compound & symmetry & case & theory & result \\
\hline
PdNiY6 & Pmc21 & - & r2SCAN meta-GGA & quadrupole coupling size (Pd) 235 MHz; highest NQR line (Pd) 68.7 MHz \\
CuAgRb2F8 & Immm & - & r2SCAN meta-GGA & computed band gap 1.95 eV \\
WN on CdS(0001) & - & - & r2SCAN meta-GGA & interface energy -0.67 J/m² \\
TaNa2RbSe4 (100) & I-42m & 15.1-Å-thick slab & HSE06 hybrid DFT & surface electron affinity 3.51 eV \\
ZrRb2Te3 & P21/c & - & r2SCAN+rVV10 & mean Bader charge (Rb) 0.79 e; mean Bader charge (Zr) 1.78 e; mean Bader charge (Te) -1.12 e \\
GaZn4Ca5 & P4/mmm & - & r2SCAN meta-GGA & unscreened plasma energy of free electrons 5.76 eV; least unscreened plasma energy over polarisations 5.35 eV; lowest plasmon 11.43 eV; plasmonic quality −ε1/ε2 at 633 nm 0.35; sunlight absorbed by an opaque piece 30 %; daylight through a 10 nm film 37 % \\
ScAgS2 & C2/m & - & r2SCAN meta-GGA & nearest neighbours (Ag–S) 2.42 Å; nearest neighbours (Sc–S) 2.56 Å \\
monoclinic Ga2S3 & Cc & - & r2SCAN meta-GGA & shear modulus 27 GPa; Young's modulus 66 GPa \\